Compound; Symmetry; Theory; Remark; Result
SnZrSr2O6; No. 87; DFT (PBE); -; "volume of the unit cell (Z = 2) 283.8 Å³; volume per atom 14.19 Å³"
Rb3LiOsO4; C2/c; r2SCAN meta-GGA; -; "volume of the unit cell (36 atoms) 654.5 Å³; volume per atom 18.18 Å³"
dysprosium gallium garnet (Dy3Ga5O12); -; B3LYP; -; "volume of the unit cell 1899 Å³; number of formula units Z 8; volume per atom 11.87 Å³"
NpU2Tl3Te6; No. 12; r2SCAN+rVV10; -; "volume of the unit cell 854.6 Å³; number of formula units Z 2"
GeSi3; No. 160; Tersoff (force field); -; "volume of the unit cell (hexagonal axes) 247.7 Å³; number of formula units Z 3; volume per atom 20.64 Å³"
NpMg3N4; No. 13; r2SCAN meta-GGA; -; volume of the unit cell (Z = 2) 182.6 Å³
WSn2O5; No. 12; PET-MAD-S 1.6 (machine-learned potential); -; volume of the unit cell (32 atoms) 534.0 Å³
SnMnIr2; No. 225; r2SCAN meta-GGA; -; "volume of the unit cell (Z = 4) 248.3 Å³; volume per atom 15.52 Å³"
Os3Al; Fm-3m; DFT (PBEsol); -; volume of the unit cell (Z = 4) 223.6 Å³
Ga2RuLa6; No. 189; r2SCAN meta-GGA; -; "volume of the unit cell 262.1 Å³; number of formula units Z 1"
TiNbO4; No. 8; DFT (PBEsol); -; "volume of the unit cell 300.4 Å³; number of atoms in the cell 24; volume per atom 12.51 Å³"
CaN4; Pnma; r2SCAN meta-GGA; -; volume of the unit cell (20 atoms) 253.2 Å³
SnSi2O6; No. 21; PET-OMAD-S (machine-learned potential); -; "volume of the unit cell 291.8 Å³; number of formula units Z 2"
Ga5Sc4Ba; No. 123; BEEF-vdW; -; volume of the unit cell (10 atoms) 213.8 Å³
Cu5IrTi2; No. 21; rSCAN; -; volume of the unit cell (16 atoms) 208.3 Å³
LuKSTe; No. 160; PET-OMat-S (machine-learned potential); -; "volume of the unit cell (hexagonal axes, 12 atoms) 355.8 Å³; volume per atom 29.65 Å³"
Ca3Sb4O13; R3m; r2SCAN meta-GGA; -; "volume of the unit cell (hexagonal axes, Z = 3) 826.2 Å³; volume per atom 13.77 Å³"
In2AuCo2; No. 156; PET-OMat-S (machine-learned potential); -; "volume of the unit cell 86.66 Å³; number of formula units Z 1"
HoRbTe2; No. 166; r2SCAN+rVV10; -; volume of the unit cell (hexagonal axes, Z = 3) 437.9 Å³
MoVW2C4; No. 160; SevenNet-l3i5 (machine-learned potential); -; volume of the unit cell (hexagonal axes, Z = 3) 243.9 Å³
iron diboride; No. 63; r2SCAN meta-GGA; -; "volume of the unit cell 84.48 Å³; number of formula units Z 4"
RuCrTi2; No. 225; DFT-LDA; doubtful; volume of the unit cell (Z = 4) 213.7 Å³
VW3CN3; P3m1; PET-MAD-S 1.6 (machine-learned potential); -; "volume of the unit cell 79.14 Å³; number of formula units Z 1; volume per atom 9.893 Å³"
HgCd5Te6; No. 156; Stillinger-Weber (force field); -; "volume of the unit cell (Z = 1) 407.2 Å³; volume per atom 33.93 Å³"
Au3Ag2Cu2Al2; P3m1; EAM (force field); -; "volume of the unit cell 144.9 Å³; number of formula units Z 1"
PdNiSr2Se4; No. 12; r2SCAN meta-GGA; -; volume of the unit cell (Z = 2) 406.0 Å³
rock-salt ZnO; Fm-3m; r2SCAN-L; -; "volume of the unit cell 79.42 Å³; number of atoms in the cell 8; volume per atom 9.928 Å³"
HgAsAlSeTe3; No. 1; HSE06 hybrid DFT; -; volume of the unit cell (Z = 1) 228.4 Å³
K2AgRhF6; Fm-3m; r2SCAN+D3(BJ); -; volume of the unit cell (40 atoms) 627.2 Å³
Co2RuTiSi5; No. 156; DFT (PBEsol); -; volume of the unit cell (9 atoms) 124.3 Å³
Cr2WTi; No. 225; DFT-LDA; -; "volume of the unit cell 207.6 Å³; number of atoms in the cell 16; volume per atom 12.98 Å³"
titanium dioxide; No. 180; r2SCAN meta-GGA; -; "volume of the unit cell 177.2 Å³; number of atoms in the cell 9"